Formula	Symmetry	Case	Method	Result
LiCO<sub>2</sub>	P2<sub>1</sub>/c	neutral O vacancy (site 1 of 2), 32-atom simulation cell	HSE06	calculated gap between filled and empty levels 2.968 eV
Ga<sub>8</sub>TeSe<sub>4</sub>S<sub>3</sub>	P3m1	-	rVV10	calculated gap between filled and empty levels 0.038 eV
yttrium molybdenum oxide (Y<sub>3</sub>MoO<sub>6</sub>)	R-3	-	HSE06	calculated gap between filled and empty levels 3.023 eV; shear modulus (Hill average) 61.87 GPa; Young's modulus (Hill average) 164.7 GPa; elastic constant C11 263.9 GPa; elastic constant C12 109.4 GPa; elastic constant C13 130.5 GPa
orthorhombic CaTiO3	Pnma	Ta substituting for Ti, 25% Ta	AM05	calculated gap between filled and empty levels 0.000 eV
In7PAs4Sb2	R3m	-	optB86b-vdW	calculated gap between filled and empty levels 0.000 eV
hafnium zirconium titanium sulfide (Hf<sub>2</sub>ZrTi<sub>2</sub>S<sub>10</sub>)	P3m1	Br-on-S substitution (site 8 of 10), 1 out of 30	rVV10	calculated gap between filled and empty levels 0.000 eV
InAlAsSb	P3m1	neutral In-on-As antisite (next to 1 Al and 3 In), 32-atom cell	r2SCAN	calculated gap between filled and empty levels 0.000 eV
indium gallium arsenide (In<sub>2</sub>GaAs<sub>3</sub>)	Pm	S-on-As substitution (site 3 of 6), 1 out of 12	OFR2	calculated gap between filled and empty levels 0.000 eV
Mo<sub>4</sub>WS<sub>8</sub>Se<sub>2</sub>	Cm	Fe-on-Mo substitution (site 3 of 4), 1 out of 12	HSE06+D3(BJ)	calculated gap between filled and empty levels 0.000 eV; net spin moment of the cell 2 μB; largest spin moment on one atom 3.090 μB
KSb2Se4	P-1	neutral Se-on-Sb antisite (5-fold site), 28-atom cell	HSE06	calculated gap between filled and empty levels 0.664 eV; net spin moment of the cell 1 μB; largest spin moment on one atom 0.322 μB
CsVS2O8	P-3	neutral V-on-S antisite, 36-atom cell	HSE06	calculated gap between filled and empty levels 0.718 eV; net spin moment of the cell 5 μB; largest spin moment on one atom 1.308 μB
GaIn<sub>2</sub>PAs<sub>2</sub>	P3m1	-	r2SCAN	calculated gap between filled and empty levels 0.149 eV